Crystal  Symmetry  Method  Result
Mg4S2SeTe  P3m1  GGA-PBEsol  unit cell volume 413.3 Å³; number of formula units Z 2; volume per atom 25.83 Å³
IrSn2  Fm-3m  rev-vdW-DF2  unit cell volume 262.4 Å³; number of formula units Z 4
defect chalcopyrite ZnGa2S4  I-4  r²SCAN  unit cell volume (14 atoms) 292.6 Å³; volume per atom 20.90 Å³
Sr2Au6Cd11  #166  r²SCAN  unit cell volume (hexagonal axes) 1245 Å³; number of atoms in the cell 57
SrPbTi2O6  #121  SevenNet-l3i5+D3(BJ) (machine-learned potential)  unit cell volume (20 atoms) 242.2 Å³
Ta2Se3  #11  GGA-PBEsol  unit cell volume (10 atoms) 193.6 Å³
Sc3GaO  Pm-3m  DFT-LDA  unit cell volume (Z = 1) 76.78 Å³
WMo3S3Te5  Pm  vdW-DF  unit cell volume 309.2 Å³; number of formula units Z 1